Calculated properties

PBEsol+DMFT run on AgIr2Cu [P4/mmm] finished: Sommerfeld parameter γ = 13.856 mJ/(mol K²)
PBEsol+DMFT run on B2 RuAl [Pm-3m], +3% shear strain between [001] and [110] finished: Sommerfeld parameter γ = 4.664 mJ/(mol K²)
PBEsol+DMFT run on niobium(II) oxide (NbO) [P4/nmm] finished: Sommerfeld parameter γ = 3.994 mJ/(mol K²) [experimental value: NbO (ordered defect NaCl, Pm-3m): Sommerfeld coefficient = 2.48 mJ/(mol K²)]
PBEsol+DMFT run on PbRuO3 [Pnma], external pressure of 8 GPa finished: Sommerfeld parameter γ = 18.625 mJ/(mol K²)
PBEsol+DMFT run on Pt3Rh [Pm-3m], external pressure of 2 GPa finished: Sommerfeld parameter γ = 20.304 mJ/(mol K²)
PBEsol+DMFT run on Sr2RuGa [R3m], external pressure of 4.5 GPa finished: Sommerfeld parameter γ = 10.288 mJ/(mol K²)
PBEsol+DMFT run on La2Ni2SnSiAs2 [P4mm], ε_biax = +1% in the (001) plane, all other strains zero finished: Sommerfeld parameter γ = 13.624 mJ/(mol K²)
PBEsol+DMFT run on V2Ni3 [Cmcm] finished: Sommerfeld parameter γ = 31.800 mJ/(mol K²)